{"compound": "Ca2SnO4", "space_group": "P42/ncm", "method": "r²SCAN", "electron eff. mass (ab plane) [m0]": 0.39, "electron effective mass along [001] [m0]": 0.56}
{"compound": "RhAsO₄", "space_group": "I4₁md", "method": "r²SCAN", "electron eff. mass (ab plane) [m0]": 0.48, "electron effective mass along [001] [m0]": 1.8}
{"compound": "Sr₅Si₂As₆", "space_group": "Pbam", "method": "r2SCAN+rVV10", "electron effective mass along [001] [m0]": 0.12, "electron effective mass along [010] [m0]": 0.42, "m_e* along a [m0]": 0.49}
{"compound": "Rb₂TiW₃O₁₂", "space_group": "C2", "method": "r²SCAN", "electron m* at 14° relative to the a–b plane normal [m0]": 2.6, "electron effective mass along [010] [m0]": 2.8, "effective mass of electrons at an angle of 14° to the crystallographic a axis [m0]": 18}